Simulation summary

We ran PBEsol+DMFT at 600 K with a fixed double counting, paramagnetic on orthorhombic NiPd₈In₃ in Fmmm, No. 69 (double counting: fixed, kelvin: 600) and found that its paramagnet's gap by DMFT is 0.0 eV, its paramagnet's largest lasting local moment along one axis by DMFT is 0.80 μB and its largest instantaneous local moment along one axis by DMFT is 1.05 μB. We ran r2SCAN + SOC on tetragonal PrPt₃B in P4mm, No. 99 (remark: The undoped crystal's own electrons and holes change the coefficient by 10 μV/K or more up to 10²¹ per cm³ at 300 K, up to 10²¹ at 600 K and up to 10²¹ at 900 K, and the second set's often at heavier doping and lower temperature too. Those values, of which some even have their sign reversed, hang on the overlap, and on giving electrons and holes the same relaxation time. r2SCAN can close a real gap. In the DFT code and without spin-orbit coupling, HSE06 gives these bands no gap) and found that its undoped Seebeck coefficient with scattering by density of states (300 K) is 5 μV/K, its undoped Seebeck coefficient with scattering by density of states (600 K) is 8 μV/K and its undoped Seebeck coefficient with scattering by density of states (900 K) is 11 μV/K. We ran r2SCAN+rVV10 on β-Mo₂N(001) on top of tetragonal TaMoN(001) and found that its work of separation is 3.81 J/m², its shortest distance across is 2.13 Å and its contact potential is 0.965 eV. We ran HSE on a neutral S-on-Se antisite in Sn2SSe in R3m (28-atom cell) and found that its calculated widest gap near the Fermi level is 0.601 eV and its calculated gap between filled and empty levels is 0.601 eV. When orthorhombic AmCm₃V₄O₁₆ in C222, No. 21 is calculated with r2SCAN shifted to the HSE06 gap, the refractive index at long wavelengths is 2.02, the electronic permittivity is 4.08, the refractive index at 589 nm is 2.06, the birefringence at long wavelengths is 0.136, the birefringence at 589 nm is 0.145 and the Abbe number is 32. When tetragonal PdS is calculated with r2SCAN + SOC (remark: The undoped crystal's own electrons and holes change the coefficient by 10 μV/K or more up to 10¹⁹ per cm³ at 300 K, up to 10²⁰ at 600 K and up to 10²¹ at 900 K, and the second set's often at heavier doping and lower temperature too. Those values, of which some even have their sign reversed, hang on the gap, and on giving electrons and holes the same relaxation time. r2SCAN usually makes a gap too narrow. HSE06 gives these bands a gap of 0.87 eV), the undoped carriers of each sign (300 K) is 1.4e+18 per cm³, the undoped carriers of each sign (600 K) is 2.3e+19 per cm³ and the undoped carriers of each sign (900 K) is 7.4e+19 per cm³. We ran PET-OMat-S (machine-learned potential) on CrMnCo4Al2 in R-3m and found that its lowest optical phonon at the zone centre (negative if imaginary) is 158.1 cm⁻¹. When an excess electron self-trapped as a small polaron in monoclinic Cu₂ZnSiTe₃S in Cm, No. 8 is calculated with r²SCAN (remark: no self-trapped carrier was found), the trapping energy is 0.00 eV. When orthorhombic NaBa₃Eu₃Si₆O₂₀ in Ama2, No. 40 is calculated with r²SCAN, the energy above hull is 0.0 meV/atom, the cohesive energy is 6.16 eV/atom and the density is 4.65 g/cm³. When rhombohedral Mg₈Sc₁₅AlO₃₂ in R3̄m, No. 166 is calculated with PBE0, the net moment is 0.0 μB/atom. We ran r2SCAN+rVV10 on YAgMgTe3 in P21/m and found that its field gradient Vzz (Ag) is 2.29 ×10²¹ V/m², its field gradient's asymmetry (Ag) is 0.52, its field gradient Vzz (Y) is -4.17 ×10²¹ V/m², its field gradient's asymmetry (Y) is 0.18, its field gradient Vzz (Mg) is -0.44 ×10²¹ V/m² and its field gradient's asymmetry (Mg) is 0.29. We ran r²SCAN on tetragonal Ca₃Ag₂In in P4/mmm, No. 123 and found that its mean Bader charge (Ca) is 1.33 e, its mean Bader charge (Ag) is -1.32 e and its mean Bader charge (In) is -1.34 e. When monoclinic ZrSnS₄ in P2/m, No. 10 is calculated with r2SCAN+rVV10, the calculated least direct gap is 0.96 eV. When rhombohedral Sr₂Al₃Zn in R3̄m, No. 166 is calculated with MACE-MPA-0 (machine-learned potential), the elastic constant C44 is 29.92 GPa, the Poisson's ratio (Hill average) is 0.205, the longitudinal speed of sound in a polycrystal is 4.666 km/s, the transverse speed of sound in a polycrystal is 2.841 km/s and the elastic Debye temperature is 327.6 K. We ran r2SCAN+rVV10 on SnS2 in P63/mmc and found that its calculated band gap of a free layer is 1.09 eV. When hexagonal CaMnO₃ in P6₃22, No. 182 is calculated with r2SCAN+U shifted to the HSE06 gap, the refractive index at 589 nm (across c) is 2.07 and the refractive index at 589 nm (along c) is 2.37. We ran r²SCAN on orthorhombic MgSc₃GeN₅ in Cmc2₁, No. 36 and found that its energy of formation is -1.5 eV/atom. When AlBNP in Pmm2 is calculated with PET-MAD-S 1.6 (machine-learned potential) (remark: doubtful: it relaxed to a cell whose proportions differ from the given one's by over 8%), the energy of formation is -0.4 eV/atom. We ran r²SCAN on monoclinic FeAuSb₄ in P2/m, No. 10 and found that its log moment slope with log volume is 2.66 and its hydrostatic bulk modulus is 74.5 GPa. When cubic CoGa(110) on top of half-Heusler NbFeSb(110), fit 2 is calculated with r2SCAN+rVV10 (remark: this method failed a lab check: work of separation), the work of separation is 3.30 J/m². We ran r²SCAN on cubic ScWMn₄ in F4̄3m, No. 216 and found that its unscreened plasma energy of free electrons is 1.88 eV, its lowest plasmon is 16.47 eV, its sunlight absorbed by an opaque piece is 43 %, its daylight through a 10 nm film is 18 % and its mean interband ε2 from 800 to 2500 nm is 40. We ran r²SCAN on an inverse spinel MgIn₂O₄(210) slab in P4₁22, No. 91 (outermost layer a half layer of Mg₂O₄, subsurface MgIn₃O₄) and found that its filled surface states above valence top is 0.65 eV and its tensile surface stress averaged over directions is 0.7 N/m. When CsYInTe3 in P21/m is calculated with r2SCAN+rVV10, the states at Fermi level with spin-orbit coupling is 0.34 per eV per atom. We ran r²SCAN on tetragonal TaWN in P4/nmm, No. 129 and found that its shear modulus is 192 GPa, its Young's modulus is 485 GPa, its Poisson ratio is 0.26, its density is 16.9 g/cm³, its hydrostatic bulk modulus is 339 GPa and its universal anisotropy index is 0.17.